Computed values

When mobile holes (h⁺) in La$_{2}$Cu$_{2}$O$_{2}$SeS (P4mm) is calculated with HSE06 + SOC, the S (300 K, doping 1e+18 cm⁻³) is 514 μV K⁻¹, the S (300 K, doping 1e+19 cm⁻³) is 322 μV K⁻¹, the S (300 K, doping 1e+20 cm⁻³) is 164 μV K⁻¹ and the S (300 K, doping 1e+21 cm⁻³) is 59 μV K⁻¹.

We ran r2SCAN + SOC on holes in HgGa2Se2 (R-3m) and found that its S (300 K, doping 1e+18 cm⁻³) is 471 μV K⁻¹, its S (300 K, doping 1e+19 cm⁻³) is 276 μV K⁻¹, its S (300 K, doping 1e+20 cm⁻³) is 106 μV K⁻¹ and its S (300 K, doping 1e+21 cm⁻³) is 26 μV K⁻¹.

We ran r2SCAN + SOC on mobile holes (h⁺) in Ba$_{2}$SnS$_{4}$ (P2$_{1}$/c) and found that its S (300 K, doping 1e+18 cm⁻³) is 681 μV K⁻¹, its S (300 K, doping 1e+19 cm⁻³) is 483 μV K⁻¹, its S (300 K, doping 1e+20 cm⁻³) is 286 μV K⁻¹ and its S (300 K, doping 1e+21 cm⁻³) is 92 μV K⁻¹.

When mobile holes (h⁺) in CaZn$_{7}$O$_{8}$ (P3m1) is calculated with r2SCAN + SOC, the S (300 K, doping 1e+18 cm⁻³) is 672 μV K⁻¹, the S (300 K, doping 1e+19 cm⁻³) is 474 μV K⁻¹, the S (300 K, doping 1e+20 cm⁻³) is 286 μV K⁻¹ and the S (300 K, doping 1e+21 cm⁻³) is 126 μV K⁻¹.

When electrons as charge carriers in SrLaCuTe$_{2}$S (Cmcm) is calculated with HSE06 + SOC, the S (300 K, doping 1e+18 cm⁻³) is -409 μV K⁻¹, the S (300 K, doping 1e+19 cm⁻³) is -218 μV K⁻¹ and the S (300 K, doping 1e+20 cm⁻³) is -70 μV K⁻¹.

We ran r2SCAN + SOC on electrons as charge carriers in C$_{6}$H$_{10}$N$_{3}$O$_{6}$PZn (P$\bar{1}$) (remark: The electrons are so heavy that they may hop rather than move in bands, which the calculation assumes) and found that its S (300 K, doping 1e+18 cm⁻³) is -698 μV K⁻¹, its S (300 K, doping 1e+19 cm⁻³) is -499 μV K⁻¹, its S (300 K, doping 1e+20 cm⁻³) is -302 μV K⁻¹ and its S (300 K, doping 1e+21 cm⁻³) is -110 μV K⁻¹.

When electrons as charge carriers in BiN$_{2}$F$_{3}$ (P2$_{1}$/m) is calculated with HSE06 + SOC, the S (300 K, doping 1e+18 cm⁻³) is -686 μV K⁻¹, the S (300 K, doping 1e+19 cm⁻³) is -488 μV K⁻¹, the S (300 K, doping 1e+20 cm⁻³) is -292 μV K⁻¹ and the S (300 K, doping 1e+21 cm⁻³) is -111 μV K⁻¹.

When mobile holes (h⁺) in HoAgPb (P6$_{3}$mc) is calculated with r2SCAN + SOC (remark: The undoped crystal's own electrons and holes change the coefficient by 10 μV/K or more up to 10²⁰ per cm³ at 300 K, up to 10²¹ at 600 K and up to 10²¹ at 900 K, and the second set's often at heavier doping and lower temperature too. Those values, of which some even have their sign reversed, hang on the overlap, and on giving electrons and holes the same relaxation time. r2SCAN can close a real gap), the S (300 K, doping 1e+18 cm⁻³) is -15 μV K⁻¹, the S (300 K, doping 1e+19 cm⁻³) is -15 μV K⁻¹, the S (300 K, doping 1e+20 cm⁻³) is -15 μV K⁻¹ and the S (300 K, doping 1e+21 cm⁻³) is 10 μV K⁻¹.

When electrons as charge carriers in Ga$_{2}$SiS (I$\bar{4}$2d) is calculated with HSE06 + SOC, the S (300 K, doping 1e+18 cm⁻³) is -539 μV K⁻¹, the S (300 K, doping 1e+19 cm⁻³) is -344 μV K⁻¹, the S (300 K, doping 1e+20 cm⁻³) is -165 μV K⁻¹ and the S (300 K, doping 1e+21 cm⁻³) is -52 μV K⁻¹.

We ran r2SCAN + SOC on mobile holes (h⁺) in α-AlAsO$_{4}$ (remark: The holes are so heavy that they may hop rather than move in bands, which the calculation assumes) and found that its S (300 K, doping 1e+18 cm⁻³) is 793 μV K⁻¹, its S (300 K, doping 1e+19 cm⁻³) is 595 μV K⁻¹, its S (300 K, doping 1e+20 cm⁻³) is 396 μV K⁻¹ and its S (300 K, doping 1e+21 cm⁻³) is 198 μV K⁻¹.

When electrons as charge carriers in YPSe$_{4}$ (P$\bar{1}$) is calculated with r2SCAN + SOC, the S (300 K, doping 1e+18 cm⁻³) is -532 μV K⁻¹, the S (300 K, doping 1e+19 cm⁻³) is -335 μV K⁻¹, the S (300 K, doping 1e+20 cm⁻³) is -154 μV K⁻¹ and the S (300 K, doping 1e+21 cm⁻³) is -42 μV K⁻¹.

When electrons in Sr3Al2Ge2 (Immm) is calculated with HSE06 + SOC, the S (300 K, doping 1e+18 cm⁻³) is -1 μV K⁻¹, the S (300 K, doping 1e+19 cm⁻³) is -1 μV K⁻¹, the S (300 K, doping 1e+20 cm⁻³) is -1 μV K⁻¹ and the S (300 K, doping 1e+21 cm⁻³) is 1 μV K⁻¹.